Computed values

Ga<sub>2</sub>Al<sub>3</sub>O<sub>8</sub> in C2/m, monoclinic by r2SCAN -> square root of the per-axis mean-square displacement (MSD) of Ga at 0 K 0.037 Å, square root of the per-axis mean-square displacement (MSD) of Al at 0 K 0.044 Å, square root of the per-axis mean-square displacement (MSD) of O at 0 K 0.051 Å
Y<sub>2</sub>MnO<sub>2</sub>Se<sub>2</sub> in P-4m2, tetragonal by r2SCAN -> T<sub>N</sub> 189 K, mean-field critical temperature 503 K, Weiss temperature -559 K, total magnon bandwidth W<sub>mag</sub> 53 meV, max. magnon speed 21 km/s